[DFT-r2SCAN] tetragonal Ca2Ru3CuGe4 (P-4m2): atomic volume = 17.9 Å^3/atom
[r2SCAN+rVV10] monoclinic Cs3RbK2I6 (C2/m): I 5p PDOS per atom integrated over occupied states = 5.8, occupied I 5p band center relative to the valence band maximum = -0.44 eV
[rev-vdW-DF2] TlBr (Cmcm): E_f = -1.02 eV atom⁻¹ [measured: TlBr (Pm-3m): formation enthalpy = -173.2 kJ/mol, or -0.8975 eV/atom (298.15 K)]
[DFT-HSE06] cubic Mo6PtGa (Pm-3), neutral Mo-on-Ga antisite defect (MoGa), 32-site supercell: density of states within about 0.4 eV of the Fermi energy = 0.540 states/eV per atom
[r2SCAN+rVV10] monoclinic RhBiSb(100) (P2_1/c): work function Φ = 4.52 eV
[DFT-r2SCAN] tetragonal Zn2SnSiP4 (I-4) (remark: signs depend on the cell's orientation): EO coefficient r41 = 2.30 pm/V, EO coefficient r63 = 2.29 pm/V, EO coefficient r51 = 0.59 pm/V, EO coefficient r13 = 0.53 pm/V
[r2SCAN with spin–orbit coupling] orthorhombic CaSnO3 (Imma), holes: 600 K Seebeck coefficient when doped to 1e+18 carriers per cubic centimeter = 783 μV/K, 600 K Seebeck coefficient when doped to 1e+19 carriers per cubic centimeter = 585 μV/K, 600 K Seebeck coefficient when doped to 1e+20 carriers per cubic centimeter = 389 μV/K, 600 K Seebeck coefficient when doped to 1e+21 carriers per cubic centimeter = 211 μV/K
[DFT-r2SCAN] Mg2ZnSe2S (Cmc21): electron effective mass along c = 0.21 m_0, electron mass parallel to the b-axis = 0.23 m_0, electron effective mass along the a axis = 0.23 m_0
[r2SCAN with spin–orbit coupling] orthorhombic Ca2GeSe3 (Immm): intrinsic Seebeck coefficient at 900 K with DOS scattering = -748 μV/K
[DFT-PBEsol] GaBP2 (R3m), +3% biaxial strain in the (0001) plane: lowest optical phonon frequency at Γ (imaginary shown as negative) = 125.6 1/cm, directionally averaged lattice thermal conductivity κ_L at 300 K = 30.83 W m⁻¹ K⁻¹, lattice thermal conductivity perpendicular to the c axis at 300 K = 29.58 W m⁻¹ K⁻¹, phonon thermal conductivity along the c-axis at 300 K = 33.32 W m⁻¹ K⁻¹, directionally averaged lattice thermal conductivity at 300 K without isotope scattering = 32.65 W m⁻¹ K⁻¹
[DFT-r2SCAN] monoclinic Ni3Cu2Zn2 (C2/m): atomic volume = 11.4 Å^3/atom
[DFT-r2SCAN] film of Ta2Si on Si (001), with interfacial Sb: interfacial energy per unit area (γ_int) = 1.51 J m⁻²